Calculated properties

According to phonons alone in PBEsol, with the spins held in order, at 300 K, Co5Ni7 (Cmmm) has an electron MFP for e-ph scattering ℓ_e-ph(300 K) of 70.4 nm and an intrinsic (phonon-limited) resistivity ρ at 300 K of 2.00 μΩ-cm.